Simulation summary

strained cells' stresses (r²SCAN+rVV10) gives triclinic NaAlSn5 (P1) (temperature: 900, carriers: holes, doping: 19) a longitudinal elastic stiffness given to AMSET of 72 GPa.

strained cells' stresses (r²SCAN+rVV10) gives SrLa2Se4 (I-42d) a longitudinal elastic stiffness given to AMSET of 106 GPa.